Simulation summary

HSE06 gives Se on Ga's site in GaPSeS3 (P1) a transition level above valence band (+2/+1) of 0.00 eV, a transition level below conduction band (+2/+1) of 3.13 eV, a transition level above valence band (+1/0) of 0.96 eV, a transition level below conduction band (+1/0) of 2.18 eV, a transition level above valence band (0/-1) of 1.38 eV and a transition level below conduction band (0/-1) of 1.75 eV.
PBE0 gives the Ga_Zr–Mg_Zr pair in monoclinic zirconium dioxide (P21/c) (remark: the host may rearrange around Ga_Zr–Mg_Zr(-1)) a transition level above valence band (-1/-3) of 2.26 eV.
HSE06 predicts that F_O in NASICON-type RbSn2(PO4)3 (18f (0.03, 0.83, 0.1)) (remark: further charges may be stable) has a transition level above valence band (+1/-1) of 4.54 eV and a transition level below conduction band (+1/-1) of 1.16 eV.
HSE06 gives Al_Si in forsterite (magnesium orthosilicate) (remark: further charges may be stable) a transition level above valence band (0/-1) of 1.17 eV and a transition level below conduction band (0/-1) of 5.53 eV.
HSE06 gives interstitial H in ScAl7N8 (Cm) a transition level above valence band (+1/-1) of 3.35 eV and a transition level below conduction band (+1/-1) of 2.03 eV.
DD-RSH-CAM gives Al_Ti in ordered Hf0.75Ti0.25O2 (P-1) a transition level above valence band (+1/0) of 1.66 eV, a transition level below conduction band (+1/0) of 4.25 eV, a transition level above valence band (0/-1) of 1.80 eV and a transition level below conduction band (0/-1) of 4.11 eV.
HSE06 predicts that O_i in Ga4SiO8 (C2/m) has a transition level above valence band (+1/0) of 1.89 eV, a transition level below conduction band (+1/0) of 2.70 eV, a transition level above valence band (0/-2) of 2.21 eV and a transition level below conduction band (0/-2) of 2.38 eV.
r2SCAN with HSE06 band edges predicts that Zr_La in NaLaGa4S8 (Fddd) (crystallographic site 8a located at 0.12, 0.12, 0.12) has a transition level above valence band (+1/0) of 2.02 eV and a transition level below conduction band (+1/0) of 1.20 eV.
r2SCAN with HSE06 band edges gives V_Pt in Li2Pt(IO3)6 (P3) a transition level above valence band (+3/0) of 0.64 eV, a transition level below conduction band (+3/0) of 2.90 eV, a transition level above valence band (0/-1) of 1.41 eV and a transition level below conduction band (0/-1) of 2.13 eV.
DD-RSH-CAM predicts that Cl_O in hexagonal BTO (P63/mmc) (site multiplicity 6, Wyckoff letter h, frac. coords 0.52 0.04 0.25) (remark: further charges may be stable; The perfect crystal gains by a distortion that a defect or a carrier set off in another calculation, so it is probably unstable at 0 K, and these numbers are for the undistorted form) has a transition level above valence band (+1/0) of 3.79 eV.
HSE06 gives Si_Al in Ag2InAlSe4 (I-4) a transition level above valence band (+1/0) of 1.59 eV and a transition level below conduction band (+1/0) of 0.02 eV.
DD-RSH-CAM predicts that Cl_S in barium hexathiohypodiphosphate (P21/c) (crystallographic site 4e, x/a = 0.14, y/b = 0.21, z/c = 0.96) (remark: further charges may be stable) has a transition level above valence band (+1/-1) of 2.58 eV and a transition level below conduction band (+1/-1) of 2.50 eV.
r2SCAN with HSE06 band edges gives Al_Mg in Na6MgS4 (P63mc) a transition level above valence band (+1/0) of 3.49 eV and a transition level below conduction band (+1/0) of 0.07 eV.
HSE06 predicts that the Al_Hf–Si_Hf pair in ordered Hf0.5Zr0.5O2 (Pc) (modeled as an ordered alloy) has a transition level above valence band (0/-1) of 0.98 eV and a transition level below conduction band (0/-1) of 4.61 eV.
r2SCAN+rVV10 with HSE06 band edges gives V_Hg in Hg2BeTe3 (Cmc21) a transition level above valence band (0/-1) of 0.02 eV, a transition level below conduction band (0/-1) of 1.20 eV, a transition level above valence band (-1/-2) of 0.08 eV and a transition level below conduction band (-1/-2) of 1.14 eV.
r2SCAN with HSE06 band edges gives V_Si in Ca4Si2O7F2 (P21/c) (crystallographic site 4e, x/a = 0.23, y/b = 0.19, z/c = 0.63) a transition level above valence band (0/-2) of 3.29 eV, a transition level below conduction band (0/-2) of 3.17 eV, a transition level above valence band (-2/-4) of 4.45 eV and a transition level below conduction band (-2/-4) of 2.01 eV.
r2SCAN+rVV10 with HSE06 band edges predicts that Te_i in 3R-molybdenum ditelluride (remark: further charges may be stable) has a transition level above valence band (+2/0) of 0.17 eV, a transition level below conduction band (+2/0) of 1.07 eV, a transition level above valence band (0/-1) of 1.09 eV and a transition level below conduction band (0/-1) of 0.15 eV.
r2SCAN with HSE06 band edges predicts that Co_Ru in NaYRuH6 (F-43m) (remark: further charges may be stable) has a transition level above valence band (+1/0) of 3.12 eV, a transition level below conduction band (+1/0) of 0.83 eV, a transition level above valence band (0/-1) of 3.30 eV and a transition level below conduction band (0/-1) of 0.65 eV.
r2SCAN with HSE06 band edges gives Si_B in Sr6YAl(BO3)6 (R-3) a transition level above valence band (+1/-1) of 4.76 eV and a transition level below conduction band (+1/-1) of 2.06 eV.
r²SCAN gives the B_Si–H_i pair in low quartz (silica) a transition level above valence band (+1/0) of -0.35 eV.
HSE06 predicts that the Hf_Al–Li_Al pair in aluminum nitride (remark: at or just beyond a band edge in HSE06) has a transition level above valence band (-1/-2) of 5.85 eV and a transition level below conduction band (-1/-2) of -0.26 eV.
HSE06 gives Mg_Sc in SrSc2F8 (C2/m) a transition level above valence band (0/-1) of 1.33 eV and a transition level below conduction band (0/-1) of 6.77 eV.
DD-RSH-CAM predicts that Mg_La in lanthanum metaborate (C2/c) (remark: further charges may be stable) has a transition level above valence band (0/-1) of 2.53 eV and a transition level below conduction band (0/-1) of 7.10 eV.
HSE06 predicts that Mo_Hf in melt-quenched amorphous lanthanum-hafnium-oxygen (18.2 at.% La, 18.2 at.% Hf and 63.6 at.% O) (mean of the individual site values) (remark: this method failed its lab check; a learned potential made the glass) has a transition level above valence band (+2/+1) of 2.29 eV, a transition level below conduction band (+2/+1) of 3.04 eV, a transition level above valence band (+1/0) of 3.05 eV, a transition level below conduction band (+1/0) of 2.28 eV, a transition level above valence band (0/-1) of 3.65 eV and a transition level below conduction band (0/-1) of 1.68 eV.
r²SCAN gives the Ga_Zn–N_O pair in IGZO (P2/m) (modeled as an ordered alloy) (remark: Ga_Zn–N_O(+4) may not be converged) a transition level above valence band (+4/+1) of -0.57 eV.
HSE06 gives Cl_O in ordered Mg0.25Zn0.75O (Cm) (crystallographic site 2a located at 0.31, 0, 0.3) a transition level above valence band (+1/0) of 3.02 eV and a transition level below conduction band (+1/0) of 0.05 eV.
DD-RSH-CAM predicts that O on Te's site in rock-salt BaTe (Fm-3m) has a transition level above valence band (+2/0) of 0.57 eV and a transition level below conduction band (+2/0) of 2.19 eV.
HSE06 gives S_N in melt-quenched amorphous Si3N4 (mean of the individual site values) (remark: this method failed its lab check in oxides; a learned potential made the glass) a transition level above valence band (0/-1) of 2.92 eV, a transition level below conduction band (0/-1) of 1.29 eV, a transition level above valence band (+1/-1) of 2.72 eV and a transition level below conduction band (+1/-1) of 1.48 eV.
HSE06 gives Pb on Bi's site in BiGaTeO6 (P312) a transition level above valence band (+1/0) of 0.69 eV, a transition level below conduction band (+1/0) of 2.90 eV, a transition level above valence band (0/-1) of 0.84 eV and a transition level below conduction band (0/-1) of 2.74 eV.
r2SCAN with HSE06 band edges predicts that N_O in monoclinic hafnium molybdate (C2/c) (8f (0.13, 0.46, 0.66)) has a transition level above valence band (+3/+2) of 1.36 eV and a transition level below conduction band (+3/+2) of 3.01 eV.
HSE06 predicts that N on In's site in InGa3N4 (P-43m) (remark: further charges may be stable) has a transition level above valence band (+2/+1) of 0.78 eV, a transition level below conduction band (+2/+1) of 1.36 eV, a transition level above valence band (+1/0) of 2.04 eV and a transition level below conduction band (+1/0) of 0.10 eV.
r²SCAN gives the Te_As–V_As pair in aluminum arsenide (remark: Te_As–v_As can rearrange into a lower defect) a transition level above valence band (+2/0) of 0.73 eV.